First-principles data

Sc8MnFeCu6 (Fmmm) | DFT (PBEsol) | volume of the conventional unit cell: 1031 Å³ | number of formula units Z: 4 | volume per atom: 16.10 Å³
monoclinic Ca$_{3}$Na$_{2}$PaS$_{6}$ (C2/m, No. 12) | r2SCAN meta-GGA | volume of the conventional unit cell: 554.9 Å³ | number of atoms in the cell: 24
LiHg2InS4 (I-4) | DFT (PBEsol) | volume of the conventional unit cell (16 atoms): 382.8 Å³ | volume per atom: 23.92 Å³
hexagonal CoNi$_{3}$ (P6$_{3}$/mmc, No. 194) | HSE12s (remark: doubtful: the cell isn't fully relaxed) | volume of the conventional unit cell (Z = 2): 101.7 Å³ | volume per atom: 12.71 Å³